Computed values

Calculations on CaZn₂Ga₂N₄ (space group Cm, No. 8) with DFT (PBEsol) yield a unit-cell volume of 218.0 Å³ and a number of atoms in the cell of 18.